Ba₂PtO₄ (Pbam) was studied in SevenNet-l3i5 (machine-learned potential) (remark: without LO-TO splitting), where its top optical phonon equals 514 cm-1.
lithium hexafluoroplumbate(IV) (P321) was studied in GGA-PBEsol (remark: without LO-TO splitting), where its top optical phonon equals 515 cm-1.
Mn5B3 (I4/mcm) was studied in GGA-PBEsol (remark: without LO-TO splitting), where its top optical phonon equals 730 cm-1.
Within GGA-PBEsol, KH₂PO₃S (Cm) ((001) in-plane biaxial strain of +3%) (remark: without LO-TO splitting) is found to have a top optical phonon of 2474 cm-1.
RbKNaAs (P6₃mc) was studied in SOGGA (remark: without LO-TO splitting), where its top optical phonon equals 162 cm-1.
CaScCu2Pb2 (P-3m1) (+0.5% biaxial strain in the (0001) plane) was studied in SevenNet-0 (machine-learned potential) (remark: without LO-TO splitting), where its top optical phonon equals 164 cm-1.
Within MACE-MPA-0 (machine-learned potential), SrLaSi₂ (Pmc2₁) (remark: without LO-TO splitting) is found to have a top optical phonon of 284 cm-1.
In4GaP4As (I-4m2) was studied in r²SCAN (remark: without LO-TO splitting), where its top optical phonon equals 341 cm-1.